Computed values

[r²SCAN] Ga4 Ni1 Pt3 Sr2 (P-4m2): states at the Fermi level = 0.51 per eV per atom